VMn4Ru intermetallic in C2
functional: DFT-r2SCAN
electrons per atom (filled shells, V 3d): 3.9
band centre from the Fermi level (filled shells, V 3d): -1.63 eV
electrons per atom (filled shells, Mn 3d): 5.7
band centre from the Fermi level (filled shells, Mn 3d): -3.13 eV
electrons per atom (filled shells, Ru 4d): 7.5
band centre from the Fermi level (filled shells, Ru 4d): -2.34 eV

Y2Bi12PtRuO24 in R-3
functional: DFT-HSE06
computed band gap with spin-orbit coupling: 1.72 eV

Co2PdFe4 intermetallic in I4mm, under biaxial strain of -1.6% in the (110) plane
functional: DFT-r2SCAN
density of states within about 0.2 eV of the Fermi level: 0.491 states/eV per atom
spin polarisation near the Fermi level: -51.43 %
largest spin moment on one atom: 3.096 μB
energy relative to the unstrained cell: 6.436 meV/atom
mean in-plane stress, positive in tension: -5.725 GPa

Y10In3Bi3 intermetallic in P-62m, (10-12) surface plane
functional: DFT-PBEsol
surface energy: 1.06 J/m2

ZrSe3 in Cmcm, (110) surface, ending in Se over Zr, from the bulk band edges
functional: DFT-HSE06
surface ionization energy: 5.41 eV

magnesium manganese bromide (MgMnBr6) in P-31m
functional: DFT-HSE06
computed least direct gap: 1.31 eV

Nb2V5Mo4 intermetallic in P-1
functional: DFT-r2SCAN
interband ε2 (3 eV): 22
interband ε2 (5 eV): 14

Ag3SiF7 in Cm
functional: DFT-r2SCAN
formation energy: -2.20 eV/atom